[r2SCAN] cubic Fe₁₃Ge₃ (No. 221): partial DOS of Fe 3d states at EF per eV and Fe atom = 0.66, partial DOS of Ge 4s states at EF per eV and Ge atom = 0.048, partial DOS of Ge 4p states at EF per eV and Ge atom = 0.23
[r2SCAN with HSE06 band edges] orthorhombic Ba₃HfF₁₀ (No. 63), K_Ba, 4c lattice site at (0, 0.11, 0.25) in reduced coordinates (remark: further charges may be stable): (0/-1) thermodynamic transition level above the valence band edge = 2.57 eV, (0/-1) thermodynamic transition level below the conduction band edge = 6.38 eV
[r2SCAN+rVV10] triclinic sodium tetratellurite (No. 2): magnetic moment per atom = 0.00 μB/atom
[PBEsol] TaRu2Cu (I-4m2) (remark: without LO-TO splitting): highest phonon wavenumber at q = 0 (without LO–TO splitting) = 227 cm^-1
[HSEsol+SOC] trigonal ordered Mg₀.₁₂₅Zn₀.₈₇₅S₀.₁₂₅Se₀.₈₇₅ (No. 156): calculated minimum direct band gap = 2.244 eV
[r2SCAN shifted to the HSE06 gap] orthorhombic Ca₃AsN (No. 62): refractive index n (λ → ∞) = 2.64, ε∞ = 6.96, index of refraction at 589 nm = 2.98, long-wavelength Δn = 0.007, birefringence Δn at 589 nm = 0.016, direct absorption onset at α = 1 μm⁻¹ = 1.79 eV
[r2SCAN] tetragonal Mg₄ZnIn₄ (No. 139): lightness (L*) = 95, CIELAB a* = 0.00, b* (CIELAB color) = -1, CIELAB chroma C* = 1
[r2SCAN + SOC] orthorhombic K₂ThTe₃O₁₂ (No. 62): energy separation of the spin-split valence bands = 0.00 meV, valence-band spin-splitting strength αv = 0.00 eV Å, conduction-band spin splitting = 0.00 meV, coefficient α of the linear-in-k spin splitting in the conduction band = 0.00 eV Å
[r2SCAN+rVV10] ScAl₃(100)/As₂Te₃(100) interface (remark: this method failed a lab check: work of separation): separation work = 1.28 J m⁻²
[r2SCAN+U] Ni4Ta2O9 (P-3c1), at 600 K: intragranular κ_lat along the a axis (grain size 100 nm) = 3.0 W m⁻¹ K⁻¹, b-axis lattice thermal conductivity of a single 100 nm grain = 3.0 W m⁻¹ K⁻¹, intragrain lattice thermal conductivity along c for a grain size of 100 nm = 2.5 W m⁻¹ K⁻¹
[r2SCAN+U] K2Co(NO2)2Cl2 (P-1): Vzz(Cl) = 6.80 ×10²¹ V/m², chlorine electric field gradient (EFG) asymmetry parameter = 0.24, abs(CQ) for Cl = 13.4 MHz, frequency of the uppermost Cl NQR line = 6.78 MHz
[PBEsol] tetragonal LiBa₂CuO₄ (No. 123): shear modulus (VRH average) = 40.21 GPa, E_VRH = 105.2 GPa, elastic stiffness coefficient c11 = 182.5 GPa, elastic stiffness coefficient c12 = 35.54 GPa, elastic stiffness coefficient c13 = 52.84 GPa
[r2SCAN] BaMgZnS3 (Cmcm): average Bader charge of Ba = 1.51 e, average Bader charge of Mg = 1.71 e, average Bader charge of Zn = 0.88 e, average Bader charge of S = -1.37 e
[r2SCAN] CaRh2Cu4 (I4/mmm): elastic shear modulus = 52.5 GPa, Young's modulus E = 140 GPa, Poisson ratio = 0.33, ρ_calc = 8.14 g cm⁻³, incompressibility K = 138 GPa, universal anisotropic index = 0.56
[r2SCAN + SOC] rhombohedral Tl₂Nb₆VCl₁₈ (No. 148): V orbital moment for magnetization along the c axis = -0.029 Bohr magnetons, V orbital moment for magnetization along the a axis = -0.029 Bohr magnetons
[r2SCAN] Ti13In3 (Amm2): partial DOS of Ti 3d states at EF per eV and Ti atom = 0.74, partial DOS of In 5s states at EF per eV and In atom = 0.022, partial DOS of In 5p states at EF per eV and In atom = 0.28
[r2SCAN+rVV10] trigonal Cs₂LaLuS₄ (No. 164), neutral V_La, 32-atom supercell, elemental reference states: E_f = 10.74 eV
[r2SCAN+rVV10] HgCdSe2 (P3m1): formation energy = -0.47 eV/atom
[r2SCAN+rVV10] monoclinic MgSnAsP (No. 9): mean Bader atomic volume of magnesium = 7.0 Å3, mean Bader atomic volume of tin = 23.5 Å3, mean Bader atomic volume of arsenic = 37.8 Å3, mean Bader atomic volume of phosphorus = 35.8 Å3
[r2SCAN+U] monoclinic BaV₃O₈ (No. 11), (10-1) face, outermost layer O, subsurface V, O, 2 O and VO₂, from the bulk band edges: E_vac − E_VBM = 6.99 eV
[r2SCAN] La2Pt3AuSb4 (P-4m2): wavelength of the reflectance dip = 700 nm, reflectivity at the dip = 49 %
[r2SCAN+rVV10] orthorhombic ZnTlSb (No. 62): calculated energy gap = 0.28 eV
[PBEsol] rhombohedral ordered HgS₀.₂₅Se₀.₅Te₀.₂₅ (No. 160): lowest zone-centre optic mode frequency (negative when imaginary) = 16.44 cm^-1
[r2SCAN] orthorhombic BaSn₂IF₅ (No. 51): hole DOS mass mdh = 1.6 m_0, effective DOS Nv (T = 300 K) = 5.3e+19 cm^-3, energy separation between the two highest valence bands = 0.27 eV